Computed values

CaLaAu4 intermetallic (Imm2) / PET-OMat-S (machine-learned potential) / volume of the unit cell (Z = 2) 284.0 Å³
TaVCu6Zn4 intermetallic (I4/mmm) / HSE06 / unit cell volume (Z = 2) 318.3 Å³
Na2Cu2ZrTe4 (sodium copper zirconium telluride) (C2/m) / r2SCAN / unit cell volume 465.2 Å³ / number of formula units Z 2
PrIr2Sb2 (praseodymium iridium antimonide) (P4/nmm) / r2SCAN / unit cell volume 215.7 Å³ / number of formula units Z 2
Ba3Cu2F12 (barium copper fluoride) (Pnnm) / r2SCAN / unit-cell volume (68 atoms) 977.8 Å³
GaInSTe (P-6m2) / PET-OMat-S+D3(BJ) (machine-learned potential) / volume of the conventional unit cell 224.2 Å³ / number of formula units Z 2
MgCdS2 (Cm) / mBEEF / volume of the unit cell 385.5 Å³ / number of atoms in the cell 16
Sr2Co2O5 (strontium cobalt oxide) (Ima2) / r²SCAN+U / cell volume (36 atoms) 472.7 Å³
Mg2Ag7 intermetallic (Cmcm) / r2SCAN / unit-cell volume (36 atoms) 629.3 Å³
ScPdB3 (scandium palladium boride) (Cmcm) / r2SCAN / cell volume V 199.8 Å³ / number of atoms in the cell 20
MgSb2S4 (C2/m) / r²SCAN+rVV10 / unit cell volume 361.3 Å³ / number of formula units Z 2 / volume per atom 25.81 Å³
Ru2TiGe (ruthenium titanium germanide) (P4/mmm) / r²SCAN+rVV10 / volume of the conventional unit cell 55.40 Å³ / number of atoms in the cell 4
Cd6Se2STe3 (P31m) / PET-OMat-S (machine-learned potential) / volume of the unit cell 388.4 Å³ / number of atoms in the cell 12
Cu6Hg3Sb4S12 (R3) / r2SCAN / volume of the conventional unit cell (hexagonal axes) 1632 Å³ / number of atoms in the cell 75
AlVO4 (aluminum orthovanadate) (P-1) / r2SCAN / cell volume (Z = 2) 110.9 Å³
TiMo2Te4 (titanium molybdenum telluride) (P-1) / r²SCAN+rVV10 / cell volume (14 atoms) 328.6 Å³